Computed values

formula	space group	functional	result
strontium zinc manganese fluoride (SrZnMnF₆)	P312, #149	r2SCAN+U	elastic constant (C11) 109 GPa; elastic constant (C12) 63.8 GPa; elastic constant (C13) 57.2 GPa; elastic constant (C33) 76.9 GPa; elastic constant (C44) 36.7 GPa; elastic constant (C15) 10.8 GPa
KBa₄B₃N₆	Im3̄m, #229	r²SCAN	volume 19 Å³/atom